DFT results

| compound | space group | system | experimental value | functional | remark | result |
|---|---|---|---|---|---|---|
| MgPdPt₄ | P2₁/m | - | - | r2SCAN meta-GGA | - | energy above the hull (EAH) 53 meV per atom; cohesion energy 5.14 eV atom⁻¹; electronic density of states at the Fermi level N(E_F) 1.03 per eV per atom; unenhanced Sommerfeld coefficient γ 14.58 mJ/(mol K²); calculated density 16.53 g/cm3; formation energy E_f calculated with spin–orbit coupling (SOC) -0.375 eV atom⁻¹ |
| LaZrPd6 | P4/mmm | - | - | r2SCAN meta-GGA | - | energy above the hull (EAH) 5 meV per atom; cohesion energy 5.11 eV atom⁻¹; electronic density of states at the Fermi level N(E_F) 0.20 per eV per atom; unenhanced Sommerfeld coefficient γ 3.68 mJ/(mol K²); calculated density 10.47 g/cm3 |
| SrIn₂P₂ | R3̄m | - | - | r2SCAN meta-GGA | - | lowest ω_opt(Γ) (< 0 if imaginary) 63.24 1/cm; average linear CTE at room temperature 10.12 ppm/°C; basal-plane linear expansion coefficient α_⊥ at room temperature 9.628 ppm/°C; α_c at room temperature 11.11 ppm/°C; heat-capacity-weighted average of the mode Grüneisen parameters at room temperature 1.178; heat capacity at room temperature under constant pressure 117.85 J/(mol K) |
| Ba₂SrLaO₄ | P2/m | - | - | r2SCAN meta-GGA | - | energy above the hull (EAH) 41 meV per atom; cohesion energy 5.54 eV atom⁻¹; electronic density of states at the Fermi level N(E_F) 0.23 per eV per atom; unenhanced Sommerfeld coefficient γ 4.40 mJ/(mol K²); calculated density 6.19 g/cm3 |
| Sr₂YS₃ | P3̄m1 | - | - | r2SCAN meta-GGA | - | energy above the hull (EAH) 30 meV per atom; cohesion energy 5.13 eV atom⁻¹; electronic density of states at the Fermi level N(E_F) 0.23 per eV per atom; unenhanced Sommerfeld coefficient γ 3.30 mJ/(mol K²); calculated density 4.00 g/cm3 |
| Nb₆MoRu | Pm3̄ | - | - | r2SCAN meta-GGA | - | energy above the hull (EAH) 76 meV per atom; cohesion energy 6.41 eV atom⁻¹; electronic density of states at the Fermi level N(E_F) 0.88 per eV per atom; unenhanced Sommerfeld coefficient γ 16.64 mJ/(mol K²); calculated density 9.04 g/cm3 |
| La₈As₃Se₄S | R3̄m | - | - | r²SCAN+rVV10 | - | energy above the hull (EAH) 3 meV per atom; cohesion energy 5.73 eV atom⁻¹; electronic density of states at the Fermi level N(E_F) 0.36 per eV per atom; unenhanced Sommerfeld coefficient γ 13.6 mJ/(mol K²); calculated density 6.18 g/cm3 |
| TbCo2Si2 | I4/mmm | - | - | PBEsol+DMFT | - | Sommerfeld coefficient γ 8.385 mJ/(mol K²) |
| Pa₂U₂Se₇ | Imm2 | - | - | r2SCAN meta-GGA | - | energy above the hull (EAH) 14 meV per atom; cohesion energy 5.41 eV atom⁻¹; electronic density of states at the Fermi level N(E_F) 0.23 per eV per atom; unenhanced Sommerfeld coefficient γ 6.1 mJ/(mol K²); calculated density 8.91 g/cm3; formation energy E_f calculated with spin–orbit coupling (SOC) -1.635 eV atom⁻¹ |
| MgCo | P4/nmm | - | - | r2SCAN meta-GGA | - | energy above the hull (EAH) 76 meV per atom; cohesion energy 3.14 eV atom⁻¹; electronic density of states at the Fermi level N(E_F) 0.59 per eV per atom; unenhanced Sommerfeld coefficient γ 2.76 mJ/(mol K²); calculated density 4.47 g/cm3 |
| Na₃MnPu₂Se₆ | C2/m | - | - | r²SCAN+rVV10 | - | energy above the hull (EAH) 10 meV per atom; cohesion energy 4.04 eV atom⁻¹; electronic density of states at the Fermi level N(E_F) 0.29 per eV per atom; unenhanced Sommerfeld coefficient γ 8.2 mJ/(mol K²); calculated density 6.09 g/cm3; formation energy E_f calculated with spin–orbit coupling (SOC) -1.504 eV atom⁻¹ |
| langasite-type BTGS (Ba3Ga3TaSi2O14) | - | - | - | r2SCAN meta-GGA | - | entropy of lattice vibrations at 50 K 41 J/(mol K); entropy of lattice vibrations at 100 K 140 J/(mol K); entropy of lattice vibrations at 200 K 327 J/(mol K); entropy of lattice vibrations at 298 K 478 J/(mol K); entropy of lattice vibrations at 600 K 812 J/(mol K); entropy of lattice vibrations at 1000 K 1088 J/(mol K) |
| V₂W | P6₃/mmc | - | - | PBEsol+DMFT | - | Sommerfeld coefficient γ 4.965 mJ/(mol K²) |
| ordered Mg₀.₅Cd₀.₅I₂ | I4̄ | temperature: 300 | - | self-consistent phonons (a learned potential corrected by r²SCAN+rVV10, on DFT's structure as the potential relaxed it when warm) | - | vibrational entropy at 300 K by SCPH in a potential corrected to r2SCAN 150.6 J/(mol K); minimum T with no imaginary phonon modes (SCPH + r²SCAN-corrected MLIP) 0.0 K; anharmonicity measure σ^A at room temperature without zero-point motion (SCPH, r2SCAN-corrected potential) 0.29 |
| amorphous Sb16Te69Se15 | - | - | - | r²SCAN+rVV10 | a learned potential made the glass | vibrational entropy at 300 K 6.07 k_B per atom; phonon zero-point energy 17.1 meV per atom |
| amorphous Ge34Se51Te15 | - | - | - | r²SCAN+rVV10 | a learned potential made the glass | vibrational entropy at 300 K 4.97 k_B per atom; phonon zero-point energy 26.6 meV per atom |
| ScZr₂Ni | Cmcm | - | - | r2SCAN meta-GGA | - | energy above the hull (EAH) 52 meV per atom; cohesion energy 5.23 eV atom⁻¹; electronic density of states at the Fermi level N(E_F) 0.93 per eV per atom; unenhanced Sommerfeld coefficient γ 8.76 mJ/(mol K²); calculated density 5.97 g/cm3 |
| TiW | Pm3̄m | - | - | PBEsol+DMFT | - | Sommerfeld coefficient γ 9.614 mJ/(mol K²) |
| Ba₃Au₂Zn₃ | Cmcm | - | - | r2SCAN meta-GGA | - | energy above the hull (EAH) 36 meV per atom; cohesion energy 2.65 eV atom⁻¹; electronic density of states at the Fermi level N(E_F) 0.74 per eV per atom; unenhanced Sommerfeld coefficient γ 14.00 mJ/(mol K²); calculated density 6.95 g/cm3; formation energy E_f calculated with spin–orbit coupling (SOC) -0.488 eV atom⁻¹ |
| ZrCuGe | I4/mmm | - | - | r2SCAN meta-GGA | - | energy above the hull (EAH) 0.0 meV per atom; cohesion energy 5.13 eV atom⁻¹; electronic density of states at the Fermi level N(E_F) 0.27 per eV per atom; unenhanced Sommerfeld coefficient γ 1.89 mJ/(mol K²); calculated density 7.71 g/cm3 |
| CuMg₂ScTe₄ | I4̄2m | element: Cu | - | r²SCAN+rVV10, harmonic, at constant volume | - | C_V(298 K) from r2SCAN harmonic phonons 189.6 J/(mol K) |
| Cr₂ZnN | Cmcm | - | - | PBEsol+DMFT | - | Sommerfeld coefficient γ 12.452 mJ/(mol K²) |
| 312 MAX phase Ti₃GeC₂ | - | - | Sommerfeld coefficient = 6.42 mJ/(mol K²) (MAX phase, low-temperature heat capacity) | r²SCAN with the coupling to phonons | - | γ (r2SCAN, with SOC correction if any) 5.75 mJ/(mol K²) |
| Ti₃Pd₇ | C2/m | - | - | r2SCAN meta-GGA | - | energy above the hull (EAH) 27 meV per atom; cohesion energy 4.90 eV atom⁻¹; electronic density of states at the Fermi level N(E_F) 0.56 per eV per atom; unenhanced Sommerfeld coefficient γ 13.3 mJ/(mol K²); calculated density 9.89 g/cm3 |
| Ti₃RePd₁₀Cu₂ | Pmmm | - | - | PBEsol+DMFT | - | Sommerfeld coefficient γ 68.29 mJ/(mol K²) |
| Sc₂ZrN₃ | I4/mmm | - | - | r²SCAN, quasi-harmonic to first order, at constant pressure, with the electrons' part, if any | - | r2SCAN isobaric heat capacity at room temperature 116.4 J/(mol K) |
| cristobalite-type boron phosphate (BPO4) | - | at 4 gigapascals | BPO4 (I-4) at ambient pressure: linear thermal expansion coefficient = 9 10⁻⁶/K (298 to 1273 K) | r2SCAN meta-GGA | - | lowest ω_opt(Γ) (< 0 if imaginary) 261.2 1/cm; average linear CTE at room temperature 5.638 ppm/°C; heat-capacity-weighted average of the mode Grüneisen parameters at room temperature 0.577; heat capacity at room temperature under constant pressure 76.02 J/(mol K); third-law entropy at 298.15 K 58.260 J/(mol K) |
| NiGa₃ | P4₂/mnm | - | - | PBEsol+DMFT | - | Sommerfeld coefficient γ 4.604 mJ/(mol K²) |
| CrV₃P₄ | Pm | - | - | PBEsol+DMFT | - | Sommerfeld coefficient γ 13.920 mJ/(mol K²) |
| Fe4Co5 | I4/mmm | - | - | PBEsol+DMFT | - | Sommerfeld coefficient γ 113.22 mJ/(mol K²) |
| Sc3HfAs4 | Cmmm | - | - | r2SCAN meta-GGA | - | energy above the hull (EAH) 0.0 meV per atom; cohesion energy 5.24 eV atom⁻¹; electronic density of states at the Fermi level N(E_F) 0.22 per eV per atom; unenhanced Sommerfeld coefficient γ 4.16 mJ/(mol K²); calculated density 6.30 g/cm3; formation energy E_f calculated with spin–orbit coupling (SOC) -1.502 eV atom⁻¹ |
| FeRhSi₂ | P4/mmm | - | - | PBEsol+DMFT | - | Sommerfeld coefficient γ 24.688 mJ/(mol K²) |